GeSb4Se4 [P-3m1] by r²SCAN+D4 -> unit cell volume (Z = 1) 247.8 Å³
KHgSbTe3 [Cmc21] by r²SCAN+rVV10 -> unit cell volume (24 atoms) 799.4 Å³, volume per atom 33.31 Å³
Rb2HgO2 (rubidium mercury oxide) [I4/mmm] by HSE06 -> conventional cell volume 249.5 Å³, number of formula units Z 2
BeSiO3 [P21] by r²SCAN+rVV10 -> volume of the conventional unit cell 104.5 Å³, number of formula units Z 2, volume per atom 10.45 Å³
Hf2ZrCo3Ni3Ga3 [Imm2] by PET-OMat-S (machine-learned potential) -> unit cell volume (24 atoms) 334.9 Å³, volume per atom 13.95 Å³
Sc2InC MAX phase by r²SCAN -> volume of the conventional unit cell 148.5 Å³, number of atoms in the cell 8
SrLaGaO4 (strontium lanthanum gallium oxide) [I4mm] by WC -> unit cell volume 186.3 Å³, number of atoms in the cell 14
cubic perovskite AgMgF3 [Pm-3m] by SevenNet-l3i5 (machine-learned potential) -> unit cell volume (5 atoms) 63.36 Å³
AgRhS2 (silver rhodium sulfide) [R-3m] by SCAN -> cell volume V (hexagonal axes) 230.0 Å³, number of atoms in the cell 12, volume per atom 19.16 Å³
NbVC (niobium vanadium carbide) [I-42d] by GGA-PBEsol -> unit cell volume (24 atoms) 299.1 Å³
antiperovskite Ca3SnO [Pm-3m] by r²SCAN -> cell volume 111.8 Å³, number of formula units Z 1
Pt4CuAl3 [Im-3m] by r²SCAN -> conventional cell volume (16 atoms) 225.6 Å³
Cr2CoB2 [P4/mbm] by SevenNet-l3i5 (machine-learned potential) -> unit-cell volume (10 atoms) 89.33 Å³
LaN2 [Fm-3m] by rSCAN -> volume of the conventional unit cell (Z = 4) 197.4 Å³
Na2Sr2PbO5 (sodium strontium lead oxide) [P-1] by r²SCAN -> cell volume V (Z = 2) 295.6 Å³
YAgGa2Al [I-4m2] by GGA-PBEsol -> volume of the unit cell (Z = 2) 185.1 Å³
PbZrNAs [P3m1] by GGA-PBE -> unit-cell volume (4 atoms) 92.42 Å³
LaNi4Sb2 [R-3m] by HISS -> cell volume (hexagonal axes) 363.5 Å³, number of formula units Z 3
CsPd3GeSi [P-6m2] by r²SCAN -> unit-cell volume 122.9 Å³, number of formula units Z 1
SrCaZn2Cl8 (strontium calcium zinc chloride) [I-4] by GGA-PBEsol -> cell volume 568.4 Å³, number of formula units Z 2
Na2BaPb intermetallic [F-43m] by r²SCAN -> cell volume V (Z = 4) 556.8 Å³, volume per atom 34.80 Å³
CuIn3As2S2 [P-4m2] by HSE12s -> unit cell volume 199.1 Å³, number of formula units Z 1
rock-salt TaC [Fm-3m] by AM05 -> unit-cell volume 87.33 Å³, number of atoms in the cell 8
Zr2AgAs4 [P-4m2] by GGA-PBEsol -> unit cell volume (7 atoms) 134.5 Å³, volume per atom 19.21 Å³
Cs3Bi7Se12 (cesium bismuth selenide) [Cm] by PET-OMat-S+D3(BJ) (machine-learned potential) -> unit cell volume (Z = 2) 1444 Å³
Ba3Mo2O7 (barium molybdenum oxide) [I4/mmm] by r²SCAN+U -> cell volume V 722.4 Å³, number of atoms in the cell 48
ZnZrO3 (zinc zirconium oxide) [I4/mcm] by r²SCAN -> cell volume V (Z = 4) 249.0 Å³, volume per atom 12.45 Å³
tiemannite (HgSe) by SevenNet-0 (machine-learned potential) -> unit cell volume 246.9 Å³, number of formula units Z 4, volume per atom 30.86 Å³
CdAlBiTe [R3m] by r²SCAN -> unit-cell volume (hexagonal axes) 402.9 Å³, number of atoms in the cell 12
Ca5Ni3 intermetallic [I4/mcm] by revTPSS -> unit cell volume 773.4 Å³, number of atoms in the cell 32
GeSe2 [P41212] by r²SCAN-L -> cell volume V 334.7 Å³, number of atoms in the cell 12, volume per atom 27.89 Å³
B2 ErAu by optB86b-vdW -> volume of the conventional unit cell 44.02 Å³, number of formula units Z 1